crystal, symmetry, theory, result
Ba4CaIr3O12, "C2/m, no. 12", DFT (r2SCAN), energy above the convex hull 2 meV/atom; E_coh per atom 5.39 eV per atom; density of states at the Fermi level 0.38 per eV per atom; bare Sommerfeld coefficient 17.8 mJ/(mol K²); density ρ 7.66 g/cm^3; ΔEf with SOC -2.121 eV per atom
MnAu2Zn, "P4/mmm, no. 123", DFT (r2SCAN), energy above the convex hull 1 meV/atom; E_coh per atom 3.17 eV per atom; density of states at the Fermi level 0.29 per eV per atom; bare Sommerfeld coefficient 2.76 mJ/(mol K²); density ρ 13.31 g/cm^3; ΔEf with SOC -0.301 eV per atom
Ti3GeO, "Cmcm, no. 63", DFT (r2SCAN), energy above the convex hull 6 meV/atom; E_coh per atom 5.70 eV per atom; density of states at the Fermi level 0.46 per eV per atom; bare Sommerfeld coefficient 5.45 mJ/(mol K²); density ρ 5.79 g/cm^3
CuPdIrS4, "Imma, no. 74", DFT (r2SCAN), energy above the convex hull 25 meV/atom; E_coh per atom 4.29 eV per atom; density of states at the Fermi level 0.12 per eV per atom; bare Sommerfeld coefficient 2.03 mJ/(mol K²); density ρ 6.72 g/cm^3; ΔEf with SOC -0.445 eV per atom